V2WCN2 in P3m1 by DFT (PBE) -> unit cell volume (6 atoms) 56.29 Å³
AgSn in Cmmm by PET-OMAD-S (machine-learned potential) -> unit cell volume (Z = 6) 278.6 Å³